DFT results

tetragonal BaTiO3 (P4mm), Mo on Ba's site by DD-RSH-CAM (remark: By its imaginary polar vibration the perfect crystal would distort at 0 K, and these numbers are for the undistorted form) → ZPL of the conduction-band-to-defect transition (initial charge state +4) 2.22 eV, Franck–Condon shift for electron capture at charge +4 1.21 eV, average phonon energy for electron capture in charge state +4 85 meV, lower-bound Huang-Rhys factor for capture of an electron by the defect with charge +4 14.2, classical barrier for electron capture by multiphonon emission at a center of charge +4 0.21 eV, peak emission energy E<sub>em</sub> for electron capture at charge +4 (if radiative) 1.01 eV
rock-salt scandium monosulfide (No. 225), Gd<sub>Sc</sub>, 1 in every 16 substituted by GGA-PBEsol → mean density of states in a window of roughly ±0.4 eV centred on E<sub>F</sub> 0.558 states/eV per atom, degree of spin polarisation around E<sub>F</sub> -6.19 %, M<sub>tot</sub> per cell 6.484 μB, maximum spin magnetic moment on a single atom 6.812 μB
Cs2W2O7 (P21/c) by r2SCAN+U+rVV10 → density ρ 6.80 g/cc, energy relative to competing phases -4 meV/atom
BaSrAuSb (No. 216), holes by HSE06 with spin–orbit coupling → (PF/τ)_max (300 K) 24 ×10¹⁰ W/(m K² s), (PF/τ)_max (600 K) 75 ×10¹⁰ W/(m K² s), (PF/τ)_max (900 K) 120 ×10¹⁰ W/(m K² s)